According to r2SCAN meta-GGA, TiNi2Ga on Ga2AsSb(001) has a γ_int of 0.89 J m-2.
According to r2SCAN meta-GGA, the 4H-SiC (000-1)/PtAl2 interface has a γ_int of 2.00 J m-2.
At the r2SCAN meta-GGA level, the Si (110)/Ni3Si interface, with interfacial Al shows a γ_int of 0.43 J m-2.
According to r2SCAN meta-GGA, HfGa3 on BP(110) has a γ_int of 1.57 J m-2.
At the r2SCAN meta-GGA level, the AlGaN2 (10-10)/HfW2 interface shows a γ_int of 0.81 J m-2.
According to r2SCAN meta-GGA, the GaN (000-1)/MoNi3 interface has a γ_int of 2.09 J m-2.
According to r2SCAN meta-GGA, the H-terminated diamond (100)/Ta interface has a γ_int of 2.86 J m-2.
At the r2SCAN meta-GGA level, the diamond (110)/TiC interface shows a γ_int of 4.62 J m-2.
According to r2SCAN meta-GGA, V2C on AlSb(001) has a γ_int of 1.26 J m-2.
According to r2SCAN meta-GGA, ZrNi3 on AlGaN2(10-10) has a γ_int of 0.71 J m-2.
According to r2SCAN meta-GGA, the AlGaSb2 (110)/PdGe interface has a γ_int of 0.48 J m-2.
According to r2SCAN meta-GGA, the O-terminated diamond (110)/PtSn2 interface has a γ_int of 1.43 J m-2.